Calculated properties

At the HSE06 + SOC level, holes in C10H14CuIS2 (C2/m) (remark: The holes are so heavy that they may hop rather than move in bands, which the calculation assumes) shows a Seebeck coefficient α for a doping density of 1e+18/cm³ at 600 K of 708 μV K⁻¹, a Seebeck coefficient α for a doping density of 1e+19/cm³ at 600 K of 509 μV K⁻¹, a Seebeck coefficient α for a doping density of 1e+20/cm³ at 600 K of 308 μV K⁻¹ and a Seebeck coefficient α for a doping density of 1e+21/cm³ at 600 K of 86 μV K⁻¹.
According to r2SCAN + SOC, p-type transport in ordered In$_{0.875}$Al$_{0.125}$Sb (F$\bar{4}$3m, no. 216) (remark: The undoped crystal's own electrons and holes change the coefficient by 10 μV/K or more up to 10¹⁸ per cm³ at 300 K, up to 10¹⁹ at 600 K and up to 10¹⁹ at 900 K, and the second set's often at heavier doping and lower temperature too. Those values, of which some even have their sign reversed, hang on the gap, and on giving electrons and holes the same relaxation time. r2SCAN usually makes a gap too narrow. HSE06 gives these bands a gap of 0.38 eV) has a Seebeck coefficient α for a doping density of 1e+18/cm³ at 600 K of -17 μV K⁻¹, a Seebeck coefficient α for a doping density of 1e+19/cm³ at 600 K of 275 μV K⁻¹, a Seebeck coefficient α for a doping density of 1e+20/cm³ at 600 K of 140 μV K⁻¹ and a Seebeck coefficient α for a doping density of 1e+21/cm³ at 600 K of 45 μV K⁻¹.
At the r2SCAN + SOC level, electron transport in normal spinel Li$_{2}$ZnCl$_{4}$ shows a Seebeck coefficient α for a doping density of 1e+18/cm³ at 600 K of -494 μV K⁻¹, a Seebeck coefficient α for a doping density of 1e+19/cm³ at 600 K of -300 μV K⁻¹ and a Seebeck coefficient α for a doping density of 1e+20/cm³ at 600 K of -140 μV K⁻¹.
At the HSE06 + SOC level, electrons in Zn4Si2O7(OH)2·H2O (Imm2) shows a Seebeck coefficient α for a doping density of 1e+18/cm³ at 600 K of -476 μV K⁻¹, a Seebeck coefficient α for a doping density of 1e+19/cm³ at 600 K of -281 μV K⁻¹ and a Seebeck coefficient α for a doping density of 1e+20/cm³ at 600 K of -112 μV K⁻¹.
According to r2SCAN + SOC, electrons in KSb4F13 (I4/m) has a Seebeck coefficient α for a doping density of 1e+18/cm³ at 600 K of -708 μV K⁻¹, a Seebeck coefficient α for a doping density of 1e+19/cm³ at 600 K of -510 μV K⁻¹, a Seebeck coefficient α for a doping density of 1e+20/cm³ at 600 K of -312 μV K⁻¹ and a Seebeck coefficient α for a doping density of 1e+21/cm³ at 600 K of -122 μV K⁻¹.
According to r2SCAN + SOC, electron transport in alpha-RuP$_{4}$ (P2$_{1}$/c, no. 14) (remark: The undoped crystal's own electrons and holes change the coefficient by 10 μV/K or more up to 10¹⁹ per cm³ at 900 K, and the second set's often at heavier doping and lower temperature too. Those values hang on the gap, and on giving electrons and holes the same relaxation time. r2SCAN usually makes a gap too narrow. HSE06 gives these bands a gap of 1.49 eV) has a Seebeck coefficient α for a doping density of 1e+18/cm³ at 600 K of -736 μV K⁻¹, a Seebeck coefficient α for a doping density of 1e+19/cm³ at 600 K of -540 μV K⁻¹, a Seebeck coefficient α for a doping density of 1e+20/cm³ at 600 K of -343 μV K⁻¹ and a Seebeck coefficient α for a doping density of 1e+21/cm³ at 600 K of -158 μV K⁻¹.
According to HSE06 + SOC, electron transport in barium molybdenum oxide Ba$_{3}$MoO$_{6}$ (C2/m, no. 12) has a Seebeck coefficient α for a doping density of 1e+18/cm³ at 600 K of -636 μV K⁻¹, a Seebeck coefficient α for a doping density of 1e+19/cm³ at 600 K of -439 μV K⁻¹, a Seebeck coefficient α for a doping density of 1e+20/cm³ at 600 K of -255 μV K⁻¹ and a Seebeck coefficient α for a doping density of 1e+21/cm³ at 600 K of -109 μV K⁻¹.
According to r2SCAN + SOC, electron transport in lanthanum telluride LaTe$_{2}$ (P4/nmm, no. 129) (remark: The undoped crystal's own electrons and holes change the coefficient by 10 μV/K or more up to 10²¹ per cm³ at 300 K, up to 10²¹ at 600 K and up to 10²¹ at 900 K, and the second set's often at heavier doping and lower temperature too. Those values, of which some even have their sign reversed, hang on the overlap, and on giving electrons and holes the same relaxation time. r2SCAN can close a real gap) has a Seebeck coefficient α for a doping density of 1e+18/cm³ at 600 K of 2 μV K⁻¹, a Seebeck coefficient α for a doping density of 1e+19/cm³ at 600 K of 2 μV K⁻¹, a Seebeck coefficient α for a doping density of 1e+20/cm³ at 600 K of 2 μV K⁻¹ and a Seebeck coefficient α for a doping density of 1e+21/cm³ at 600 K of 4 μV K⁻¹.